Computed values

Task: estimate the r2SCAN meta-GGA result for Cr3Pd12Ag (P4/mmm).
Answer: energy above the convex hull 4 meV per atom, E_coh 4.04 eV atom⁻¹, N(EF) 1.36 per eV per atom, bare electronic specific heat coefficient γ 51.5 mJ/(mol K²) and crystal density 10.72 g/cm³